First-principles data

At the r²SCAN+rVV10 level, an Au2HgSe2SnTe2(001) slab in C2 shows a surface semilocal electron affinity of 4.24 eV and a surface semilocal ionisation energy of 5.38 eV.
At the r²SCAN+rVV10 level, a GaLaOS2(111) slab in Pbcm (remark: about 0.5 eV less on a face of like energy) shows a surface semilocal electron affinity of 3.57 eV and a surface semilocal ionisation energy of 5.87 eV.
At the r²SCAN+rVV10 level, the (010) surface of RbCu2VS4 in Ama2 shows a surface semilocal electron affinity of 3.09 eV and a surface semilocal ionisation energy of 4.35 eV.